Q: What does r2SCAN give for Li8 Nb2 O9 (P1̄)?
A: The elastic constant (C24) is 2.4 GPa, the elastic constant (C25) is 2.5 GPa, the elastic constant (C26) is -1.0 GPa, the elastic constant (C34) is -1.8 GPa, the elastic constant (C35) is -1.3 GPa and the elastic constant (C36) is -0.7 GPa.

Task: estimate the r2SCAN+rVV10 result for Bi3SeBr7 (P3m1).
Answer: field gradient Vzz (Bi) -27.4 ×10²¹ V/m², field gradient's asymmetry (Bi) 0.05, quadrupole coupling size (Bi) 280 MHz, highest NQR line (Bi) 46.6 MHz, field gradient Vzz (Se) 0.126 ×10²¹ V/m² and field gradient's asymmetry (Se) 0.00

Q: What does r2SCAN give for C3 Ga3 Nb4 Zr2 (C2/c)?
A: The field gradient Vzz (Zr) is 1.94 ×10²¹ V/m², the field gradient's asymmetry (Zr) is 0.65, the quadrupole coupling size (Zr) is 8.25 MHz and the highest NQR line (Zr) is 2.31 MHz.

Q: What does r2SCAN+rVV10 give for Ge1 Nb2 Se6 (C2/m)?
A: The mean Bader charge (Ge) is 0.53 e, the mean Bader charge (Nb) is 1.66 e and the mean Bader charge (Se) is -0.64 e.

Task: estimate the r2SCAN+rVV10 result for C₁₃H₁₂ClNO₂ (P1̄).
Answer: volume 9 Å³ per atom

Q: What does r2SCAN with HSE06 band edges give for C on P's site in hexagonal Li3P (P63/mmc)?
A: The unpaired electrons (charge +1) is 2, the unpaired electrons (charge 0) is 1 and the unpaired electrons (charge -1) is 0.00.

Task: estimate the r2SCAN+rVV10 result for the 119Sn Mössbauer spectrum of Sr2SnGeSe5 (Cmc21).
Answer: isomer shift against CaSnO3 or SnO2 (Sn) 3.36 mm/s, quadrupole splitting (Sn) 0.64 mm/s, field gradient Vzz (Sn) -7.71 ×10²¹ V/m² and field gradient's asymmetry (Sn) 0.03

Task: estimate the r2SCAN+U result for Ac2 Fe1 O6 Sn1 (P2₁/c).
Answer: electrons per atom (filled shells, Fe 3d) 6.1, band centre from the valence band top (filled shells, Fe 3d) -3.44 eV, electrons per atom (filled shells, Ac 6d) 1.1, band centre from the valence band top (filled shells, Ac 6d) -4.09 eV, electrons per atom (filled shells, Ac 5f) 0.4 and band centre from the valence band top (filled shells, Ac 5f) -3.75 eV

Task: estimate the r2SCAN result for Bi1 O9 V3 (C222₁) (remark: signs depend on the cell's orientation).
Answer: second-harmonic coefficient (d14) -1.05 pm/V

Task: estimate the HSEsol result for Mn1 Pd1 Pt1 Te6 (P312).
Answer: largest spin moment on one atom 3.790 μB

Q: What does r2SCAN+rVV10 shifted to the HSE06 gap give for C28H22Cd3O20P4 (P-1)?
A: The refractive index at long wavelengths is 1.77, the electronic permittivity is 3.13, the refractive index at 589 nm is 1.81, the birefringence at long wavelengths is 0.290, the birefringence at 589 nm is 0.336 and the Abbe number is 23.

Q: What does r2SCAN give for a Bi2 Co1 Ni1 O6(010) slab (P2₁/c) (O termination above O and Bi)?
A: The surface energy is 0.8 J/m².

Task: estimate the r2SCAN with HSE06 band edges result for a Mg vacancy in Mg1 S4 Zn3 (I4̄2m) (at the defect's most favorable μ limit) (remark: further charges may be stable).
Answer: formation energy with Fermi level at valence band top (charge +4) 1.04 eV, formation energy with Fermi level at valence band top (charge +3) 0.91 eV, formation energy with Fermi level at valence band top (charge +2) 1.00 eV, formation energy with Fermi level at valence band top (charge 0) 2.63 eV, formation energy with Fermi level at valence band top (charge -1) 3.44 eV and formation energy with Fermi level at valence band top (charge -2) 5.02 eV

Q: What does r2SCAN give for ZnInF6 (R-3)?
A: The computed band gap is 0.0 eV.

Q: What does r2SCAN+rVV10 shifted to the HSE06 gap give for F1 Mo1 Te3 Ti1 (P3m1)?
A: The refractive index at long wavelengths is 3.65, the electronic permittivity is 13.3, the refractive index at 589 nm is 4.24, the birefringence at long wavelengths is 0.834, the birefringence at 589 nm is 1.088 and the onset of direct absorption at 1 per μm is 1.50 eV.

Task: estimate the r2SCAN+rVV10 shifted to the HSE06 gap result for Br3 Sb1 Sr3 (Pm3̄m).
Answer: refractive index at long wavelengths 2.10, electronic permittivity 4.40, refractive index at 589 nm 2.37, onset of direct absorption at 1 per μm 2.24 eV, computed onset above band gap 0.00 eV and onset of direct absorption at 10 per μm 2.67 eV

Q: What does r2SCAN give for Cs1 F11 Sb2 (P2₁/c)?
A: The energy above hull is 0.0 meV/atom, the cohesive energy is 3.75 eV/atom, the density is 4.06 g/cm³ and the formation energy with spin-orbit coupling is -2.636 eV/atom.

Q: What does r2SCAN give for K2 Li1 O4 Re1 (I4̄)?
A: The energy above hull is 71 meV/atom, the cohesive energy is 4.65 eV/atom, the density is 4.47 g/cm³ and the formation energy with spin-orbit coupling is -1.868 eV/atom.

Q: What does r2SCAN give for FeRuTe4 (P2/m)?
A: The nearest neighbours (Fe–Te) is 2.55 Å and the nearest neighbours (Ru–Te) is 2.64 Å.

Task: estimate the r2SCAN result for Gd2SiO5 (P21/c).
Answer: computed band gap 4.8 eV
Experimentally, Gd2SiO5 (P21/c) has a band gap of 5.95 eV (monoclinic, single crystal).

Q: What does r2SCAN give for In2 Mg1 Ni2 (P2₁/m)?
A: The unscreened plasma energy of free electrons is 4.66 eV, the least unscreened plasma energy over polarisations is 4.04 eV, the lowest plasmon is 12.70 eV, the sunlight absorbed by an opaque piece is 44 %, the daylight through a 10 nm film is 29 % and the width of hyperbolic range is 0.00 eV.

Task: estimate the HSE06 + spin-orbit coupling result for BiTeCl (P63mc).
Answer: undoped conductivity over relaxation time (a, 600 K) 0.0024 ×10¹⁸ per Ω m s, undoped conductivity over relaxation time (a, 900 K) 0.051 ×10¹⁸ per Ω m s, undoped conductivity over relaxation time (c, 600 K) 0.00074 ×10¹⁸ per Ω m s and undoped conductivity over relaxation time (c, 900 K) 0.013 ×10¹⁸ per Ω m s

Q: What does r2SCAN + spin-orbit coupling give for Sn1 Sr4 Te5 (I4/mmm) (remark: The undoped crystal's own electrons and holes change the coefficient by 10 μV/K or more up to 10¹⁸ per cm³ at 900 K, and the second set's often at heavier doping and lower temperature too. Those values hang on the gap, and on giving electrons and holes the same relaxation time. r2SCAN usually makes a gap too narrow. HSE06 gives these bands a gap of 1.07 eV)?
A: The undoped conductivity over relaxation time (a, 600 K) is 0.0026 ×10¹⁸ per Ω m s and the undoped conductivity over relaxation time (a, 900 K) is 0.072 ×10¹⁸ per Ω m s.

Task: estimate the r2SCAN+U result for marokite-type trimanganese tetroxide.
Answer: electrons per atom (filled shells, Mn 3d) 5.0, band centre from the valence band top (filled shells, Mn 3d) -3.48 eV, electrons per atom (filled shells, O 2p) 5.1 and band centre from the valence band top (filled shells, O 2p) -3.83 eV